Simulation summary

| Compound | Symmetry | System | Functional | Remark | Result |
|---|---|---|---|---|---|
| monoclinic Sr2Ge2Se5 | P21/c | iodine at the selenium position (I(Se)), site 4e, (x, y, z) = (0.32, 0.51, 0.29), μ limit with the lowest defect E_form | r2SCAN+rVV10 with HSE06 band edges | further charges may be stable | formation energy with Fermi level at valence band top (charge +1) -0.44 eV; formation energy with Fermi level at valence band top (charge -1) 3.53 eV |
| trigonal Mo2SeS3 | P3m1 | sulfur on the selenium site (S(Se)), at the defect's most favorable μ limit | r2SCAN+rVV10 with HSE06 band edges | - | formation energy with Fermi level at valence band top (charge 0) -0.07 eV |
| tetragonal Ti2Tb2O5S2 | I4/mmm | fluorine at the sulfur position (F(S)), at the defect's most favorable μ limit | r2SCAN with HSE06 band edges | further charges may be stable | formation energy with Fermi level at valence band top (charge +1) -1.37 eV |
| monoclinic silver selenite (Ag2SeO3) | P21/c | lithium at the silver position (Li(Ag)), 4e (0.22, 0.75, 0.1), μ_i from equilibrium with the host's decomposition phases | r2SCAN with HSE06 band edges | - | formation energy with Fermi level at valence band top (charge 0) 0.23 eV; formation energy with Fermi level at valence band top (charge -2) 6.42 eV |
| BaHgSe2 | Pmc21 | Se vacancy, site 2a at 0 0.23 0.62, in the growth that favours it most | r2SCAN+rVV10 with HSE06 band edges | further charges may be stable | formation energy with Fermi level at valence band top (charge +2) -0.51 eV; formation energy with Fermi level at valence band top (charge +1) 0.75 eV; formation energy with Fermi level at valence band top (charge 0) 1.50 eV; formation energy with Fermi level at valence band top (charge -1) 2.68 eV; formation energy with Fermi level at valence band top (charge -2) 3.73 eV |
| rhombohedral AlInAs2 | R3m | tin at the indium position (Sn(In)), at the defect's most favorable μ limit | r2SCAN+rVV10 with HSE06 band edges | - | formation energy with Fermi level at valence band top (charge +1) -0.59 eV; formation energy with Fermi level at valence band top (charge 0) 0.78 eV; formation energy with Fermi level at valence band top (charge -1) 2.57 eV |
| monoclinic Hf4CaSr3O12 | Pm | fluorine at the oxygen position (F(O)), Wyckoff position 1b at (0.07, 0.5, 0.51), most favourable chemical potential limit for the defect | r2SCAN with HSE06 band edges | further charges may be stable | formation energy with Fermi level at valence band top (charge +1) -4.09 eV; formation energy with Fermi level at valence band top (charge -1) 7.79 eV |
| rhombohedral magnesium sulphide (MgS) | R3m | phosphorus at the sulfur position (P(S)), 3a site (0, 0, 0.31), most favorable growth conditions for the defect | r2SCAN with HSE06 band edges | - | formation energy with Fermi level at valence band top (charge +3) -0.79 eV; formation energy with Fermi level at valence band top (charge +2) -0.36 eV; formation energy with Fermi level at valence band top (charge +1) 0.53 eV; formation energy with Fermi level at valence band top (charge 0) 1.73 eV; formation energy with Fermi level at valence band top (charge -1) 3.77 eV |